Simulation summary

crystal; space group; method; result
Y₄Tc₆RuRh; P3̄m1, #164; r²SCAN; total magnetic moment per formula unit 0.00 μB
ZnGaON; R3m; r2SCAN+rVV10; total magnetic moment 0.00 μB per formula unit
RbInH₂; Cmcm, #63; r2SCANh; total spin moment 0.00 μB/formula unit
NaMg3N; P63/mmc; r2SCAN+rVV10; net moment per formula unit 0.00 μB